When beta-lithium orthovanadate is calculated with DFT-r2SCAN, the elastic stiffness constant C11 is 125 GPa, the elastic stiffness constant C12 is 52.5 GPa, the elastic stiffness constant C13 is 44.9 GPa, the elastic stiffness constant C22 is 122 GPa, the elastic stiffness constant C23 is 43.4 GPa and the elastic stiffness constant C33 is 103 GPa.

We ran r2SCAN+U on Mn5Sb(PO4)6 (space group P1) and found that its elastic stiffness constant C44 is 54.8 GPa, its elastic stiffness constant C55 is 42.3 GPa, its elastic stiffness constant C66 is 50.8 GPa, its elastic stiffness constant C14 is 0.5 GPa, its elastic stiffness constant C15 is -9.1 GPa and its elastic stiffness constant C16 is -5.8 GPa.

When TiV2B6 (space group P6/mmm, hexagonal) is calculated with DFT-r2SCAN, the elastic stiffness constant C11 is 704 GPa, the elastic stiffness constant C12 is 100 GPa, the elastic stiffness constant C13 is 120 GPa, the elastic stiffness constant C33 is 487 GPa and the elastic stiffness constant C44 is 250 GPa.

We ran DFT-r2SCAN on CaAgZn2Al2 (space group P-3m1, trigonal) and found that its elastic stiffness constant C11 is 142 GPa, its elastic stiffness constant C12 is 55.8 GPa, its elastic stiffness constant C13 is 28.4 GPa, its elastic stiffness constant C33 is 86.0 GPa, its elastic stiffness constant C44 is 29.1 GPa and its elastic stiffness constant C14 is -10.8 GPa.

When AgUCl6 (space group C2/m, monoclinic) is calculated with r2SCAN+rVV10, the elastic stiffness constant C44 is 5.4 GPa, the elastic stiffness constant C55 is 12.2 GPa, the elastic stiffness constant C66 is 6.4 GPa, the elastic stiffness constant C15 is -3.9 GPa, the elastic stiffness constant C25 is 0.6 GPa and the elastic stiffness constant C35 is -0.6 GPa.

When In3AlN4 (space group Cm, monoclinic) is calculated with DFT-r2SCAN, the elastic stiffness constant C44 is 65.3 GPa, the elastic stiffness constant C55 is 75.1 GPa, the elastic stiffness constant C66 is 60.8 GPa, the elastic stiffness constant C15 is 16.0 GPa, the elastic stiffness constant C25 is -6.8 GPa and the elastic stiffness constant C35 is -4.2 GPa.

We ran r2SCAN+rVV10 on CaMgSnAs2 (space group Cmc21, orthorhombic) and found that its elastic stiffness constant C11 is 99.0 GPa, its elastic stiffness constant C12 is 28.4 GPa, its elastic stiffness constant C13 is 20.7 GPa, its elastic stiffness constant C22 is 66.5 GPa, its elastic stiffness constant C23 is 31.8 GPa and its elastic stiffness constant C33 is 72.1 GPa.

We ran DFT-r2SCAN on Ca2LaSi6 (space group P6/mmm, hexagonal) (remark: elastically unstable) and found that its elastic stiffness constant C11 is 76.0 GPa, its elastic stiffness constant C12 is 102 GPa, its elastic stiffness constant C13 is 41.4 GPa, its elastic stiffness constant C33 is 95.7 GPa and its elastic stiffness constant C44 is 49.5 GPa.

When MnFeZn2 (space group I4/mmm, tetragonal) is calculated with DFT-r2SCAN, the elastic stiffness constant C11 is 166 GPa, the elastic stiffness constant C12 is 106 GPa, the elastic stiffness constant C13 is 88.3 GPa, the elastic stiffness constant C33 is 150 GPa, the elastic stiffness constant C44 is 97.9 GPa and the elastic stiffness constant C66 is 93.2 GPa.

When Ag8Zn2Al (space group C2/m) is calculated with DFT-r2SCAN, the elastic stiffness constant C11 is 155 GPa, the elastic stiffness constant C12 is 99.0 GPa, the elastic stiffness constant C13 is 61.1 GPa, the elastic stiffness constant C22 is 127 GPa, the elastic stiffness constant C23 is 95.5 GPa and the elastic stiffness constant C33 is 164 GPa.

When GaSiP3 (space group Pnma) is calculated with DFT-r2SCAN, the elastic stiffness constant C11 is 179 GPa, the elastic stiffness constant C12 is 47.6 GPa, the elastic stiffness constant C13 is 57.8 GPa, the elastic stiffness constant C22 is 195 GPa, the elastic stiffness constant C23 is 30.6 GPa and the elastic stiffness constant C33 is 106 GPa.

We ran r2SCAN+rVV10 on C4H14F6N2O6P2U2 (space group P21/c, monoclinic) and found that its elastic stiffness constant C44 is 14.1 GPa, its elastic stiffness constant C55 is 27.0 GPa, its elastic stiffness constant C66 is 24.7 GPa, its elastic stiffness constant C15 is -16.3 GPa, its elastic stiffness constant C25 is 2.0 GPa and its elastic stiffness constant C35 is -14.3 GPa.